{"compound": "AlGeP", "space_group": "Imm2", "method": "hybrid DFT (HSE06)", "unit-cell volume (12 atoms) [Å³]": 257.4, "volume per atom [Å³]": 21.45}
{"compound": "CsSnICl2", "space_group": "Cm", "method": "hybrid DFT (HSE06)", "unit cell volume [Å³]": 430.4, "number of formula units Z": 2}
{"compound": "Y₃AsS₂", "space_group": "P3̄m1", "method": "DFT (r2SCAN)", "unit-cell volume [Å³]": 133.8, "number of formula units Z": 1}
{"compound": "KLaTe2", "space_group": "R-3m", "method": "r²SCAN+rVV10", "volume of the conventional unit cell (hexagonal axes) [Å³]": 460.4, "number of formula units Z": 3}
{"compound": "Ag₃Ir", "space_group": "Cmmm", "method": "DFT (r2SCAN)", "unit cell volume [Å³]": 524.8, "number of formula units Z": 8}
{"compound": "CuGe₈Se₈", "space_group": "R3m", "method": "r²SCAN+rVV10", "volume of the conventional unit cell (hexagonal axes) [Å³]": 1187, "number of atoms in the cell": 51}
{"compound": "TaTe4", "space_group": "P4/mcc", "method": "DFT (PBE)", "volume of the unit cell (Z = 2) [Å³]": 310.6}
{"compound": "K₂Mg₂AsBi", "space_group": "P4mm", "method": "DFT (r2SCAN)", "unit cell volume [Å³]": 180.5, "number of atoms in the cell": 6}
{"compound": "Hf₄N₅", "space_group": "C2/m", "method": "DFT (r2SCAN)", "unit cell volume (Z = 2) [Å³]": 229.3}
{"compound": "Bi₂Sr₃O₈", "space_group": "R3̄m", "method": "HISS+SOC", "unit-cell volume (hexagonal axes) [Å³]": 648.0, "number of atoms in the cell": 39, "volume per atom [Å³]": 16.62}
{"compound": "beta-tin elemental silicon", "method": "DFT-LDA", "cell volume [Å³]": 59.65, "number of atoms in the cell": 4}
{"compound": "C32H34N4O2", "space_group": "P-1", "method": "r²SCAN+rVV10", "unit cell volume (Z = 1) [Å³]": 659.5, "volume per atom [Å³]": 9.160}
{"compound": "Te (tellurium)", "space_group": "Pm3̄m", "method": "MACE-MPA-0 (machine-learned potential)", "unit cell volume [Å³]": 32.62, "number of atoms in the cell": 1}
{"compound": "WTaN", "space_group": "P3m1", "method": "PET-MAD-S 1.6 (machine-learned potential)", "volume of the conventional unit cell (3 atoms) [Å³]": 38.33, "volume per atom [Å³]": 12.78}
{"compound": "In₄B₄P₂SbAs₅", "space_group": "I4̄2m", "method": "DFT (r2SCAN)", "unit cell volume [Å³]": 652.8, "number of formula units Z": 2}
{"compound": "Ni₃BBrO₈", "space_group": "R3̄m", "method": "r²SCAN+U", "volume of the unit cell (hexagonal axes, 39 atoms) [Å³]": 456.3}